DFT results

CuAlSnSe4 [#82] was studied in r2SCAN+rVV10, where its highest phonon frequency equals 370 cm-1, its highest longitudinal phonon frequency at gamma equals 370 cm-1, its mean phonon frequency equals 166 cm-1, its Debye temperature of the mean phonon frequency equals 318 K, its widest phonon gap equals 106 cm-1 and its zero point energy equals 30.8 meV/atom.
Within r2SCAN+rVV10, Sr3Al2As4 [#15] is found to have a highest phonon frequency of 357 cm-1, a mean phonon frequency of 165 cm-1, a Debye temperature of the mean phonon frequency of 317 K, a widest phonon gap of 60 cm-1, a zero point energy of 30.7 meV/atom and an isochoric specific heat at 298 K of 0.341 J/(g K).
BeZnSn2As4 [#82] was studied in r²SCAN, where its highest phonon frequency equals 503 cm-1, its highest longitudinal phonon frequency at gamma equals 503 cm-1, its mean phonon frequency equals 196 cm-1, its Debye temperature of the mean phonon frequency equals 376 K, its widest phonon gap equals 204 cm-1 and its zero point energy equals 36.4 meV/atom.
Within r2SCAN+U, beta-VO(SO4) [Pnma] is found to have a highest phonon frequency of 1246 cm-1, a highest longitudinal phonon frequency at gamma of 1246 cm-1, a mean phonon frequency of 512 cm-1, a Debye temperature of the mean phonon frequency of 982 K, a widest phonon gap of 194 cm-1 and a zero point energy of 95.2 meV/atom.
Rb6OBr4 [#167] was studied in r2SCAN+rVV10, where its highest phonon frequency equals 291 cm-1, its highest longitudinal phonon frequency at gamma equals 291 cm-1, its mean phonon frequency equals 92 cm-1, its Debye temperature of the mean phonon frequency equals 176 K, its widest phonon gap equals 117 cm-1 and its zero point energy equals 17.1 meV/atom.
Within r²SCAN, α-quartz-type GaAsO4 [#152] is found to have a highest phonon frequency of 963 cm-1, a highest longitudinal phonon frequency at gamma of 963 cm-1, a mean phonon frequency of 420 cm-1, a Debye temperature of the mean phonon frequency of 805 K, a widest phonon gap of 267 cm-1 and a zero point energy of 78.1 meV/atom.
K2Sn(NH2)6 [#148] was studied in r²SCAN, where its highest phonon frequency equals 3507 cm-1, its mean phonon frequency equals 1075 cm-1, its Debye temperature of the mean phonon frequency equals 2062 K, its widest phonon gap equals 1845 cm-1, its zero point energy equals 199.9 meV/atom and its isochoric specific heat at 298 K equals 0.953 J/(g K).
La3(BO3)S3 [#2] was studied in r²SCAN, where its highest phonon frequency equals 1312 cm-1, its highest longitudinal phonon frequency at gamma equals 1312 cm-1, its mean phonon frequency equals 325 cm-1, its Debye temperature of the mean phonon frequency equals 624 K, its widest phonon gap equals 295 cm-1 and its zero point energy equals 60.5 meV/atom.
Within r²SCAN, CuBeGaSe3 [Cm] is found to have a highest phonon frequency of 532 cm-1, a highest longitudinal phonon frequency at gamma of 532 cm-1, a mean phonon frequency of 207 cm-1, a Debye temperature of the mean phonon frequency of 397 K, a widest phonon gap of 130 cm-1 and a zero point energy of 38.5 meV/atom.
Within r²SCAN, ordered In0.5Ga0.5F3 [#148] is found to have a highest phonon frequency of 633 cm-1, a highest longitudinal phonon frequency at gamma of 633 cm-1, a mean phonon frequency of 290 cm-1, a Debye temperature of the mean phonon frequency of 557 K, a widest phonon gap of 19 cm-1 and a zero point energy of 54.0 meV/atom.
Ag2MnCr2S6 [#12] was studied in r²SCAN, where its highest phonon frequency equals 401 cm-1, its highest longitudinal phonon frequency at gamma equals 401 cm-1, its mean phonon frequency equals 227 cm-1, its Debye temperature of the mean phonon frequency equals 436 K, its widest phonon gap equals 0 cm-1 and its zero point energy equals 42.2 meV/atom.